Formula & Space group & System & Method & Remark & Debye temperature ΘD from the average sound velocity [K] & experiment \\
\hline
Cl2I2RbSTa & #5 & - & r2SCAN & - & 100.6 & - \\
Cs2CoClF5 & I4mm & - & PBEsol & doubtful & 158.2 & - \\
SrCaCl2 & R-3m & - & LDA & - & 156.9 & - \\
Ni2Pd2Si & #65 & superlattice with a 1 + 1 repeat & PET-OMat-S (machine-learned potential) & - & 330.2 & - \\
MnWZr10 & #2 & - & PBEsol & - & 265.5 & - \\
Mg2Se3Te2Zn3 & #160 & - & PBEsol & - & 226.0 & - \\
Ga4LuY3 & #8 & - & MACE-MPA-0 (machine-learned potential) & - & 270.5 & - \\
KNaCa2Br6 & R3 & - & PBEsol & - & 167.5 & - \\
Al3InN4 & #221 & - & SevenNet-0 (machine-learned potential) & - & 664.2 & - \\
AsB4Ga8PSb10 & #8 & - & PET-OMAD-S (machine-learned potential) & - & 282.4 & - \\
CdLi2S2Se2Si & #42 & - & PBEsol & - & 255.9 & - \\
CaGa2N2P2Si & #42 & - & PBEsol & - & 482.8 & - \\
CaGeO4Sr & #63 & - & PBEsol & - & 570.5 & - \\
Cd3Mg2S4Te & #160 & - & PBEsol & - & 223.0 & - \\
ZrSiO4 (zirconium silicate) & #119 & - & PBEsol & - & 361.2 & ZrSiO4 (zircon, I41/amd): Debye temperature = 725 K (from elastic constants set iii) \\
NbPt & #123 & - & PBEsol & - & 385.9 & - \\
monoclinic barium carbonate & - & - & PBEsol & - & 302.0 & - \\
beta-lutetium pyrosilicate & - & - & PBEsol & - & 464.7 & - \\
YSeF (yttrium fluoroselenide) & #186 & - & PBEsol & - & 289.0 & - \\
AlInNa2Se4 & #82 & - & PBEsol & - & 160.9 & - \\
CoMoPt2 & #123 & - & HSE06 & - & 383.7 & - \\
LiZnP (lithium zinc phosphide) & #186 & - & PBEsol & - & 472.2 & - \\
Sn4CO & P2/m & - & HSE06 & - & 188.1 & - \\
Ag3Br4Cs & #221 & - & PBEsol & - & 137.4 & - \\